Calculated properties

Compound & Space group & System & Method & Remark & Result \\
\hline
m-HfO2 & - & calcium–strontium complex (CaHf–SrHf) & HSE & the host may rearrange around Ca_Hf–Sr_Hf(-1); the host may rearrange around Ca_Hf–Sr_Hf(-2) & (-1/-2) level relative to the valence band maximum 1.06 eV; (-1/-2) level's depth below the conduction band minimum 4.63 eV \\
orthorhombic TlLaGeSe4 & No. 61 & vacancy on the selenium sublattice (VSe), 8c site (0.09, 0.66, 0.7) & r2SCAN+rVV10 with HSE06 band edges & further charges may be stable & (+2/0) level relative to the valence band maximum 0.43 eV; (+2/0) level's depth below the conduction band minimum 1.56 eV \\
HfZrO4 & Pc & Ga on Hf's site next to La on Zr's site, an ordered alloy & r²SCAN & some electrons of Ga_Hf–La_Zr(-4) may be the host's own; the host may rearrange around Ga_Hf–La_Zr(-4) & (-2/-4) level relative to the valence band maximum 4.64 eV \\
orthorhombic Zn2TaN3 & No. 36 & vacancy on the tantalum sublattice (VTa) & r2SCAN with HSE06 band edges & further charges may be stable & (+1/0) level relative to the valence band maximum 2.31 eV; donor ionization energy (+1/0) 1.19 eV; acceptor ionization energy (0/-1) 2.55 eV; (0/-1) level's depth below the conduction band minimum 0.94 eV; (-1/-3) level relative to the valence band maximum 2.67 eV; (-1/-3) level's depth below the conduction band minimum 0.83 eV \\